Computed values

Ti5TaOs4 in R-3m, (10-17) surface
functional: DFT-r2SCAN
work function: 4.07 eV

trigonal C2 Sc3 Sn2 Zr1 in No. 156, (0001)-oriented surface, outermost layer Sc, subsurface C, Sc, Sn and Zr
functional: DFT-r2SCAN
work function: 4.05 eV

monoclinic Eu1 I6 U1 in No. 15, (001)-oriented surface, outermost layer 3 I, subsurface EuU
functional: r2SCAN+rVV10
work function: 5.51 eV

tetragonal Al1 Ca1 Pt2 Sc1 in No. 119, (100)-oriented surface, 10.4 Å thick layer
functional: DFT-PBEsol
work function: 3.49 eV

rhombohedral Al3 Fe1 Lu2 in No. 166, (20-25)-oriented surface
functional: DFT-r2SCAN
work function: 3.51 eV

hexagonal C2 N2 Nb3 Ta1 in No. 187, (11-20)-oriented surface, 4.5 Å thick layer
functional: DFT-HSE06
work function: 4.06 eV

orthorhombic Ni1 Pd2 in No. 71, (001)-oriented surface, 12.2 Å thick layer
functional: DFT-PBEsol
work function: 4.74 eV

monoclinic Hf2 Ni1 P1 in No. 11, (10-1)-oriented surface, outermost layer 2 Hf, subsurface NiP
functional: DFT-r2SCAN
work function: 3.13 eV

orthorhombic Co1 Fe2 Sn3 in No. 65, (001)-oriented surface
functional: DFT-r2SCAN
work function: 4.64 eV

CaLaCuGa in F-43m, (110) surface, 5.1 Å film
functional: DFT-HSE06
work function: 3.00 eV

orthorhombic B2 C1 Co4 Y1 in No. 65, (101)-oriented surface
functional: DFT-r2SCAN
work function: 4.12 eV

rhombohedral Co1 Fe3 Si4 in No. 146, (11-20)-oriented surface, outermost layer Si, subsurface CoSi
functional: DFT-r2SCAN
work function: 5.01 eV

rhombohedral Ag6 Cu1 in No. 166, (11-20)-oriented surface, 4.3 Å thick layer
functional: DFT-PBEsol
work function: 4.49 eV

monoclinic Ni1 Pt3 Si4 in No. 11, (001)-oriented surface, spin-restricted
functional: DFT-r2SCAN
work function: 4.95 eV

cubic Co2 In1 Ti1 in No. 225, (100)-oriented surface
functional: DFT-r2SCAN
work function: 4.20 eV

Zr4NiN2 in Cmcm, (001) surface, ending in Zr over N
functional: DFT-r2SCAN
work function: 3.33 eV

Pd1 V1, film, in (001) orientation,, t ≈ 12 Å, outermost Pd atoms replaced with Ag
functional: vdW-DF-cx
work function: 4.18 eV

triclinic C3 Cu2 S3 in No. 2, (111)-oriented surface, outermost layer Cu, subsurface Cu2C6S6
functional: DFT-r2SCAN
work function: 5.13 eV

KZr2O2N in P-3m1, (0001) surface
functional: DFT-r2SCAN
work function: 2.66 eV

orthorhombic Au3 Pd4 V2 in No. 71, (001)-oriented surface
functional: DFT-r2SCAN
work function: 4.88 eV

HfSi2 in P6222, (0001) surface, 11.3 Å film
functional: MS-B86bl
work function: 3.39 eV
experiment: HfSi2 (Cmcm): work function = 4.51 eV (298 K)

ZnSbN in Cm, (001) surface, ending in N over N and Sb
functional: r2SCAN+rVV10
work function: 4.64 eV

orthorhombic Ho2 Ni2 Pb1 in No. 65, (001)-oriented surface, outermost layer Ni2Pb, subsurface 2 Ho
functional: DFT-r2SCAN
work function: 4.32 eV

GaSb in I-4m2, (100) surface, 5.5 Å film
functional: DFT-HSE06
work function: 4.51 eV
experiment: GaSb (F-43m): work function = 4 eV (single crystal, (100) face, p-type)

Cu1 O4 Ru1, film, in (010) orientation,, film thickness ca. 9 Å, Miller indices {100} in the underlying tetragonal lattice, Se substitution at the outermost O positions
functional: SCAN+rVV10
work function: 5.82 eV

tetragonal Cu1 Ga4 Ir3 Sr2 in No. 115, (100)-oriented surface, outermost layer SrIrCuGa2, subsurface SrIr2Ga2
functional: DFT-r2SCAN
work function: 3.54 eV

monoclinic La6 P2 Se3 Si1 in No. 12, (001)-oriented surface, outermost layer half a plane of P, subsurface La, Se, La and P
functional: r2SCAN+rVV10
work function: 3.05 eV

monoclinic Ca3 Pt1 Si3 in No. 12, (001)-oriented surface, outermost layer CaSi, subsurface CaSi, CaSi and CaSi
functional: DFT-r2SCAN
work function: 3.23 eV

Ni3Cu2 in R-3m, (10-11) surface, 8.5 Å film
functional: optB88-vdW
work function: 4.74 eV

CaCu5-type LaCu5, (0001)-oriented surface, outermost layer LaCu2, subsurface 3 Cu
functional: DFT-r2SCAN
work function: 3.14 eV

PaSn4 in I4/m, (112) surface
functional: DFT-PBEsol
work function: 4.18 eV

WMn2B4 in Immm, (112) surface
functional: DFT-r2SCAN
work function: 4.75 eV